Computed values

Within HSE06 hybrid DFT, rhombohedral Na4AgBr5 (R-3m, no. 166) is found to have a calculated band gap Eg of 4.03 eV. Within r2SCAN meta-GGA, tetragonal SrAlGe3 (I4mm, no. 107) is found to have a second-order elastic constant C11 of 96.6 GPa, a second-order elastic constant C12 of 71.6 GPa, a second-order elastic constant C13 of 23.8 GPa, a second-order elastic constant C33 of 133 GPa, a second-order elastic constant C44 of 31.0 GPa and a second-order elastic constant C66 of 7.0 GPa. Within r2SCAN+rVV10, monoclinic Tl2USnTe4 (P2/m, no. 10) is found to have a conduction-band effective mass of 6.00 m₀. The (021) surface of orthorhombic LaYTe3 (Cmcm, no. 63) (terminated by a half layer of Y over Te) was studied in r2SCAN+rVV10, where its surface formation energy equals 0.63 J/m².